| Crystal | Space group | Functional | Result |
|---|---|---|---|
| Ir<sub>2</sub>Cs<sub>3</sub>H<sub>9</sub> | P6<sub>3</sub>/mmc | r2SCAN | C<sub>V</sub> at 50 K 94 J/(mol K); C<sub>V</sub> at 100 K 116 J/(mol K); C<sub>V</sub> at 200 K 148 J/(mol K); C<sub>V</sub> at 298 K 185 J/(mol K); C<sub>V</sub> at 600 K 259 J/(mol K); C<sub>V</sub> at 1000 K 302 J/(mol K) |
| InAu<sub>14</sub>Mn | Amm2 | r2SCAN | energy above the convex hull 35 meV/atom; crystal binding energy relative to isolated atoms 3.41 eV/atom; DOS at E<sub>F</sub> 0.30 per eV per atom; unrenormalised electronic heat capacity coefficient 11.2 mJ/(mol K²); D<sub>calc</sub> 17.16 g/cc; formation energy with SOC -0.064 eV/atom |